r²SCAN gives tetragonal HfPdPt (No. 107) an imaginary part of the interband dielectric function at 0.5 eV of 30, an imaginary part of the interband dielectric function at 0.75 eV of 31, an imaginary part of the interband dielectric function at 1 eV of 23, an imaginary part of the interband dielectric function at 1.25 eV of 23, an imaginary part of the interband dielectric function at 1.5 eV of 16 and an imaginary part of the interband dielectric function at 2 eV of 9.9.
r²SCAN+rVV10 gives monoclinic KGeVSe3 (No. 11) a convex hull distance ΔE_hull of 31 meV per atom, a cohesive energy per atom of 3.91 eV/atom and a theoretical density of 4.43 g/cm³.
r²SCAN predicts that orthorhombic Zr2PtPd5 (No. 55) has a lattice parameter a of 5.673 Å, a length of lattice vector b of 11.35 Å and a c-axis lattice parameter of 3.992 Å.
r²SCAN+U predicts that trigonal LiBiMnF6 (No. 163) has a ⟨μ_spin(Mn)⟩ including induced moments of 5 Bohr magnetons.
GGA-PBEsol predicts that S on the P site (S_P) in trigonal La3Rh9P2 (No. 164) (1-in-4 replacement) has an average DOS within approximately ±0.4 eV of the Fermi level of 0.564 states/eV per atom.
r²SCAN gives a dilute Cu solute in SrTa2N2 (R-3m) a copper heat of solution of 1.40 eV, an enthalpy of dissolution per Cu atom at saturation of 1.55 eV, a misfit volume of Cu of -1.0 Å³ and a solution enthalpy difference (at saturation minus from the element) of 0.15 eV.
r²SCAN gives monoclinic Ca3Zn4In2 (No. 12) a plasma frequency of 4.38 eV, a vF,rms of 6.53 ×10⁵ m/s, a ρλ of 18.1 ×10⁻¹⁶ Ω m², a lowest free-carrier plasma energy of 3.58 eV, a maximum Drude plasma frequency of 4.95 eV and a ρλ product along the best axis of 15.3 ×10⁻¹⁶ Ω m².
r²SCAN gives orthorhombic ZrTaCo2 (No. 38) a Zr 4d partial density of states at the Fermi level per eV per Zr atom of 0.70, a Ta 5d partial density of states at the Fermi level per eV per Ta atom of 0.77 and a Co 3d partial density of states at the Fermi level per eV per Co atom of 0.47.
SevenNet-0 (machine-learned potential) predicts that cubic Pb2AlNbO6 (No. 225) has a min. optical phonon freq. at Γ (imag. as negative) of -55.92 1/cm.
r²SCAN gives rhombohedral Ni4Zn (No. 166) an abs. cross section per particle volume (small sphere in water, 400–700 nm) of 16 μm²/μm³ and an abs. cross section per particle volume (small sphere in water, 700–1350 nm) of 3.4 μm²/μm³.
r²SCAN+SOC predicts that conduction-band electrons in orthorhombic AuInSnSe3 (No. 63) (remark: The undoped crystal's own electrons and holes change the coefficient by 10 μV/K or more up to 10¹⁹ per cm³ at 600 K and up to 10¹⁹ at 900 K, and the second set's often at heavier doping and lower temperature too. Those values hang on the gap, and on giving electrons and holes the same relaxation time. r2SCAN usually makes a gap too narrow. HSE06 gives these bands a gap of 0.63 eV) has a thermoelectric power (TEP) at 600 K with doping of 1e+18 per cubic centimetre of -131 μV/K, a thermoelectric power (TEP) at 600 K with doping of 1e+19 per cubic centimetre of -350 μV/K, a thermoelectric power (TEP) at 600 K with doping of 1e+20 per cubic centimetre of -196 μV/K and a thermoelectric power (TEP) at 600 K with doping of 1e+21 per cubic centimetre of -65 μV/K.
r²SCAN gives Fe6IrPt (P4/mmm) an abs. cross section per particle volume (small sphere in water, 400–700 nm) of 15 μm²/μm³ and an abs. cross section per particle volume (small sphere in water, 700–1350 nm) of 5.1 μm²/μm³.
r²SCAN+U predicts that triclinic Ca2Mn9O13 (No. 2) has a logarithmic volume derivative of the magnetic moment of 0.13 and a bulk modulus under hydrostatic loading of 124 GPa.
r²SCAN with HSE06 band edges predicts that largely disordered Ba3Cd on top of a-ZrO2, with 4.5 interfacial O atoms per nm² (remark: a learned potential made the glass; doubtful) has a Schottky barrier to the valence band of 4.451 eV.
HSE predicts that orthorhombic CsRbMgPb (No. 40) has a calculated direct gap Eg^dir of 0.36 eV, a calculated energy gap including spin-orbit interaction of 0.11 eV and a calculated min. direct gap (incl. SOC) of 0.35 eV.
r²SCAN+rVV10 gives trigonal In2ZrBr6 (No. 164) a min. optical phonon freq. at Γ (imag. as negative) of -29.90 1/cm.
r²SCAN+rVV10 predicts that monolayer Bi2Se3 supported on Pd (100) (remark: the sheet didn't stay whole) has a work of separation without relaxation of 1.93 J m-2, a vertical distance between the monolayer and the surface of 2.01 Å, a contact work function of 5.13 eV and a vacuum level (VL) shift due to the added sheet of -0.157 eV.
r²SCAN gives monoclinic Ca2Pd2Al3 (No. 12) an occupation n_4d per Pd atom of 9.4, a DOS-weighted average of E − EF over occupied Pd 4d states of -3.76 eV, an occupation n_3p per Al atom of 2.5 and a DOS-weighted average of E − EF over occupied Al 3p states of -2.73 eV.
r²SCAN predicts that YScW2N6 (C2/c) (at 300 K) has a wavenumber below which modes carry 50% of the heat in a polycrystal with 100 nm grains of 71 1/cm and a wavenumber below which modes carry 90% of the heat in a polycrystal with 100 nm grains of 183 1/cm.
r²SCAN+rVV10 predicts that rhombohedral La3BiS6 (No. 148) has an effective mass of electrons of 2.20 m_e.
LAK gives triclinic BiSb3P4S4 (No. 1) a direction-averaged hole mass mh (harmonic mean) of 0.434 m_e.
PBEsol, at the ground state's structure gives gadolinium scandium aluminum garnet (Gd3Sc2Al3O12) an estimated EC − E_5d(Ce³⁺) of 0.54 eV.
r²SCAN+SOC gives LiBaAs (P-6m2) (remark: The undoped crystal's own electrons and holes change the coefficient by 10 μV/K or more up to 10¹⁸ per cm³ at 900 K, and the second set's often at heavier doping and lower temperature too. Those values hang on the gap, and on giving electrons and holes the same relaxation time. r2SCAN usually makes a gap too narrow. HSE06 gives these bands a gap of 1.20 eV) an intrinsic S at T = 600 K (DOS scattering model) of -523 μV/K and an intrinsic S at T = 900 K (DOS scattering model) of -293 μV/K.
LDA predicts that trigonal In2GaN2As (No. 156) has a min. optical phonon freq. at Γ (imag. as negative) of 56.66 1/cm.